formula, space group, theory, result
KCu2F6, I41/amd, r2SCAN, unit cell volume (Z = 4) 512.3 Å³
MgYAuCu, F-43m, SevenNet-0 (machine-learned potential), unit-cell volume (16 atoms) 317.8 Å³